Calculated properties

MACE-MPA-0 (machine-learned potential) run on Sc3SeS2 in Immm finished: isotropic shear modulus μ (Hill approximation) = 50.40 GPa, Hill Young's modulus EH = 127.0 GPa, polycrystalline Poisson's ratio ν (Hill average) = 0.260, aggregate compressional wave velocity VP = 6.120 km/s, aggregate shear-wave velocity VS = 3.485 km/s, elastic Debye temperature θD = 435.8 K
GAM run on LiNbRuGe in F-43m, on the lattice of LiNbRuSi finished: isotropic shear modulus μ (Hill approximation) = 106.1 GPa, Hill Young's modulus EH = 273.4 GPa, elastic stiffness c11 = 303.0 GPa, elastic stiffness c12 = 172.6 GPa, elastic stiffness c44 = 146.9 GPa
PET-MAD-S 1.6 (machine-learned potential) run on PbSn2SSe2 in P-3m1 finished: isotropic shear modulus μ (Hill approximation) = 24.82 GPa, Hill Young's modulus EH = 63.88 GPa, elastic stiffness c11 = 82.38 GPa, elastic stiffness c12 = 29.01 GPa, elastic stiffness c13 = 38.88 GPa, elastic stiffness c33 = 71.20 GPa
PET-OMAD-S (machine-learned potential) run on magnesium sulfate in I41/amd finished: isotropic shear modulus μ (Hill approximation) = 49.21 GPa, Hill Young's modulus EH = 125.7 GPa, elastic stiffness c11 = 142.5 GPa, elastic stiffness c12 = 29.54 GPa, elastic stiffness c13 = 80.19 GPa, elastic stiffness c33 = 259.4 GPa
SevenNet-l3i5 (machine-learned potential) run on Pt3Ag5 in Cmmm finished: isotropic shear modulus μ (Hill approximation) = 36.70 GPa, Hill Young's modulus EH = 100.8 GPa, polycrystalline Poisson's ratio ν (Hill average) = 0.374, aggregate compressional wave velocity VP = 3.651 km/s, aggregate shear-wave velocity VS = 1.638 km/s, elastic Debye temperature θD = 213.7 K
PET-MAD-S 1.6 (machine-learned potential) run on ordered MgSe0.8Te0.2 in R3m finished: isotropic shear modulus μ (Hill approximation) = 16.61 GPa, Hill Young's modulus EH = 44.32 GPa, elastic stiffness c11 = 71.50 GPa, elastic stiffness c12 = 32.84 GPa, elastic stiffness c13 = 29.08 GPa, elastic stiffness c33 = 76.00 GPa
MACE-MPA-0 (machine-learned potential) run on MgYPt2Al2 in P-3m1 finished: isotropic shear modulus μ (Hill approximation) = 39.40 GPa, Hill Young's modulus EH = 103.2 GPa, elastic stiffness c11 = 186.3 GPa, elastic stiffness c12 = 90.68 GPa, elastic stiffness c13 = 52.21 GPa, elastic stiffness c33 = 103.2 GPa
PET-OMat-S (machine-learned potential) run on BaVMnP2 in I-4m2 finished: isotropic shear modulus μ (Hill approximation) = 39.86 GPa, Hill Young's modulus EH = 96.50 GPa, elastic stiffness c11 = 96.06 GPa, elastic stiffness c12 = 25.71 GPa, elastic stiffness c13 = 38.60 GPa, elastic stiffness c33 = 104.5 GPa
SevenNet-l3i5 (machine-learned potential) run on CsRbSn2O3 in R-3m finished: isotropic shear modulus μ (Hill approximation) = 14.34 GPa, Hill Young's modulus EH = 35.73 GPa, elastic stiffness c11 = 63.36 GPa, elastic stiffness c12 = 20.26 GPa, elastic stiffness c13 = 8.35 GPa, elastic stiffness c33 = 29.46 GPa
GGA-PBEsol run on Ti3IrRhIn3 in P-6 finished: isotropic shear modulus μ (Hill approximation) = 70.73 GPa, Hill Young's modulus EH = 182.6 GPa, elastic stiffness c11 = 245.1 GPa, elastic stiffness c12 = 115.1 GPa, elastic stiffness c13 = 87.31 GPa, elastic stiffness c33 = 240.4 GPa
SevenNet-0 (machine-learned potential) run on LiHf4InC2 in P-6m2 finished: isotropic shear modulus μ (Hill approximation) = 35.41 GPa, Hill Young's modulus EH = 94.51 GPa, elastic stiffness c11 = 181.3 GPa, elastic stiffness c12 = 67.62 GPa, elastic stiffness c13 = 62.51 GPa, elastic stiffness c33 = 124.6 GPa
PET-OMat-S (machine-learned potential) run on ordered Y2CoIn1.5Ga0.5 in Cm finished: isotropic shear modulus μ (Hill approximation) = 23.98 GPa, Hill Young's modulus EH = 63.76 GPa, highest zone-center phonon frequency of the computed cell = 192.9 cm⁻¹, polycrystalline Poisson's ratio ν (Hill average) = 0.329, aggregate compressional wave velocity VP = 3.829 km/s, aggregate shear-wave velocity VS = 1.931 km/s